DFT results

Crystal; Space group; Functional; Result
FeGe2HfZr; C2/m; r²SCAN; "elastic constant C44 89.9 GPa; elastic constant C55 77.0 GPa; elastic constant C66 99.5 GPa; elastic constant C15 -8.3 GPa; elastic constant C25 10.1 GPa; elastic constant C35 8.2 GPa"
C13H9NO4; P-1; r2SCAN+rVV10; "elastic constant C44 3.7 GPa; elastic constant C55 9.7 GPa; elastic constant C66 10.5 GPa; elastic constant C14 0.9 GPa; elastic constant C15 3.0 GPa; elastic constant C16 8.8 GPa"